DFT results

- Cu2Al2TeS3 (space group No. 5), point defect Va_Te: r²SCAN with HSE06 band edges transition level above valence band (+2/0) 0.79 eV, transition level below conduction band (+2/0) 1.59 eV, transition level above valence band (0/-1) 1.70 eV, transition level below conduction band (0/-1) 0.68 eV, transition level above valence band (-1/-2) 2.04 eV, transition level below conduction band (-1/-2) 0.34 eV
- HfTi2Ni3PdAs4 (space group No. 6): DFT (r2SCAN) energy of formation -0.76 eV per atom
- VCu (space group No. 123): PET-OMat-S (machine-learned potential) volume 12.6 Å³ per atom
- MnGe6Se8 (space group R-3): r²SCAN+rVV10 shifted to the HSE06 gap calculated onset above band gap 0.16 eV, onset of direct absorption at 10 per μm 0.67 eV, direct absorption at 589 nm 27 per μm, efficiency of an ideal solar cell 0.5 μm thick by direct absorption 0.2 %
- CuZn2SeO6 (space group No. 15): r²SCAN+U calculated least direct gap 1.58 eV
- TiSiGe (space group No. 13): DFT (r2SCAN) volume 14.9 Å³ per atom
- SrTiGe2O7 (space group No. 5): DFT (r2SCAN) (remark: signs depend on the cell's orientation) Pockels coefficient (r63) 1.30 pm/V, Pockels coefficient (r61) -0.25 pm/V
- CaTa2Rh3 (space group No. 123): DFT (r2SCAN) electrons per atom (filled shells, Ta 5d) 3.8, band centre from the Fermi level (filled shells, Ta 5d) -3.57 eV, electrons per atom (filled shells, Rh 4d) 8.3, band centre from the Fermi level (filled shells, Rh 4d) -3.32 eV